Simulation summary

We ran r2SCAN+SOC on YMnB (P4/nmm) and found that its magnetocrystalline anisotropy energy per unit volume is 0.68 MJ/m³, its E_MAE is 0.21 meV per magnetic atom, its magnetocrystalline anisotropy field μ₀H_A is 3.6 T, its κ (magnetic hardness) is 1.94, its upper limit of the energy product is 45 kJ/m³ and its spin part of the magnetisation is 0.48 T.
We ran r2SCAN+rVV10 on SrCaZnSb₂ (Cmc2₁) and found that its c-axis hole mass mh,c is 0.15 mₑ, its hole effective mass along the b axis is 0.79 mₑ and its hole effective mass along the a axis is 0.80 mₑ.
We ran DFT (r2SCAN) on KNb2O5 (Cmmm) and found that its average volume per atom is 12 Å³ per atom.
When IrGe (Pnma) (using the r²SCAN-relaxed structure) is calculated with RPA, the binding energy per atom relative to free atoms is 5.87 eV atom⁻¹.
We ran r2SCAN+U on NiPtO₄ (Cmmm) and found that its rms displacement of Ni along the a axis at 298 K is 0.058 Å, its √⟨u_b²⟩ of Ni at 298 K is 0.067 Å, its rms vibrational amplitude of nickel in the c direction at 298 K is 0.053 Å, its rms displacement of Pt along the a axis at 298 K is 0.050 Å, its √⟨u_b²⟩ of Pt at 298 K is 0.054 Å and its rms vibrational amplitude of platinum in the c direction at 298 K is 0.044 Å.
We ran r2SCAN+U on MgNiF₅ (C2/c) and found that its magnetic moment is 0.0 μ_B/atom.
When Cu₂TiO₅ (Cmcm) is calculated with DFT (r2SCAN), the average volume per atom is 11 Å³ per atom.
We ran DFT (r2SCAN) on WCoP₂ (P6₃/mmc) and found that its interband ε2 at 3 eV is 16 and its interband ε2 at 5 eV is 12.